GeSiO4 (space group No. 65) by DFT-r2SCAN -> ΔH_f -2.37 eV per atom
KTaB2O6 (space group Cc) by DFT-HSE06 -> ΔH_f -2.67 eV per atom
Cd(HCO2)2 (space group Pnnm) by DFT-r2SCAN -> ΔH_f -1.00 eV per atom
HfZr3Al2C2 (space group No. 156) by DFT (LDA) -> ΔH_f -0.72 eV per atom